Calculated properties

When H3 Ir1 Li4 [R-3m] is calculated with r²SCAN, the unit cell volume (hexagonal axes, 24 atoms) is 214.6 Å³.
We ran r²SCAN on Hg2 In2 Sr1 [I4/mmm] and found that its unit cell volume (10 atoms) is 271.7 Å³.
We ran HSEsol+SOC on Sr2Pt2InSi [P4mm] and found that its unit cell volume is 148.0 Å³, its number of formula units Z is 1 and its volume per atom is 24.67 Å³.
When Co1 Cr1 Sn2 [P2/m] is calculated with MACE-MPA-0 (machine-learned potential), the unit cell volume is 217.9 Å³ and the number of atoms in the cell is 12.
We ran r²SCAN on B1 Ga1 In4 N6 [P3] and found that its unit cell volume is 154.6 Å³ and its number of formula units Z is 1.
We ran GGA-PBEsol on ZnInPS [R3m] and found that its unit cell volume (hexagonal axes, Z = 3) is 270.7 Å³ and its volume per atom is 22.56 Å³.
We ran r2SCAN+rVV10 on Be1 Cd1 Te2 [Pna2$_1$] and found that its unit cell volume (16 atoms) is 445.9 Å³.
We ran GGA-PBEsol on elpasolite BiNaCs2F6 [#225] and found that its unit cell volume is 764.8 Å³ and its number of atoms in the cell is 40.
When α-Cs3Sb2Cl9 [P-3m1] is calculated with GGA-PBEsol, the unit cell volume (Z = 1) is 454.8 Å³.
When Mo1 N2 Ti1 [P-6m2] is calculated with r²SCAN, the unit cell volume (4 atoms) is 38.83 Å³.
We ran HSE on Co2NiGa3 [P4/mmm] and found that its unit cell volume is 69.88 Å³ and its number of atoms in the cell is 6.
We ran r2SCAN+U on Ba1 Cr2 F9 Na1 [P2$_1$/c] and found that its unit cell volume (52 atoms) is 682.8 Å³ and its volume per atom is 13.13 Å³.
We ran r2SCAN+rVV10 on As2 Cd1 Sn1 [P2/m] and found that its unit cell volume (Z = 2) is 221.0 Å³.
We ran r²SCAN on Ga2 Mg1 Pd2 Sn1 [R3m] and found that its unit cell volume (hexagonal axes, Z = 3) is 344.9 Å³.
When ringwoodite (Mg$_2$SiO$_4$) is calculated with rigid-ion Morse (force field), the unit cell volume (Z = 8) is 542.0 Å³.
We ran GGA-PBEsol on Al7 As1 P4 Sb2 [P1] and found that its unit cell volume is 322.0 Å³, its number of atoms in the cell is 14 and its volume per atom is 23.00 Å³.